DFT results

formula	space group	system	theory	surface energy per unit area [J/m²]
Sr₂CuO₂(CO₃)	I4/m	(0 0 1) slab, terminated by a half layer of O over a half layer of O₄C₄, a half layer of O and Sr	r2SCAN	0.70
C15 CaIr2	Fd-3m	(331) surface	r2SCAN	1.86